Computed values

zinc-blende InAs [F-43m], neutral In vacancy, In-rich
functional: r²SCAN+rVV10
unrelaxed formation energy E_f: 4.29 eV

Ba(BF4)(PF6) [P-62m], neutral F vacancy, site 3f at 0.41 0 0, F-rich
functional: r2SCAN meta-GGA
unrelaxed formation energy E_f: 5.32 eV
change in total magnetization: 1 μB

xenotime YPO4 [I41/amd, #141], neutral V_Y, Y-rich
functional: r2SCAN meta-GGA
unrelaxed formation energy E_f: 17.43 eV
change in total magnetization: 3 μB

wolframite-type MgMoO4, neutral V_O, site 4g at 0.28 0.39 0.06, O-rich
functional: r2SCAN meta-GGA
unrelaxed formation energy E_f: 5.09 eV
change in total magnetization: 0.0 μB

rhombohedral CdInAsS [R3m, #160], neutral V_S, S-rich
functional: r²SCAN+rVV10
unrelaxed formation energy E_f: 3.69 eV
change in total magnetization: 0.0 μB

monoclinic MoTe2 [P21/m, #11], neutral V_Mo, site 2e at 0.18 0.25 0.49, Mo-rich
functional: r²SCAN+rVV10
unrelaxed formation energy E_f: 3.06 eV
change in total magnetization: 0.0 μB

monoclinic TeO2 [C2/c, #15], neutral V_Te, Te-rich
functional: r²SCAN+rVV10
unrelaxed formation energy E_f: 9.51 eV
change in total magnetization: 2 μB

VS [Cmcm], neutral V vacancy, V-rich
functional: r2SCAN meta-GGA
unrelaxed formation energy E_f: 1.99 eV

LaCuSe2 [P21/c], neutral La vacancy, La-rich
functional: r2SCAN meta-GGA
unrelaxed formation energy E_f: 7.47 eV

monoclinic FeCr2Te4 [C2/m, #12], neutral V_Cr, Cr-rich
functional: r2SCAN meta-GGA
unrelaxed formation energy E_f: 1.54 eV

Sr6GaN5 [P63/mcm], neutral N vacancy, site 6g at 0.72 0 0.25, N-rich
functional: r2SCAN meta-GGA
unrelaxed formation energy E_f: 1.66 eV

rhombohedral MgZnO2 [R-3m, #166], neutral V_O, O-rich
functional: r2SCAN meta-GGA
unrelaxed formation energy E_f: 5.98 eV
change in total magnetization: 0.0 μB